| Crystal | Symmetry | Method | Result |
|---|---|---|---|
| L12 ScAl3 | Pm-3m | r2SCAN meta-GGA | unit-cell volume 68.33 Å³; number of atoms in the cell 4 |
| hexagonal LiAgC2 | P-6m2 | r2SCAN meta-GGA | volume of the conventional unit cell (4 atoms) 65.53 Å³ |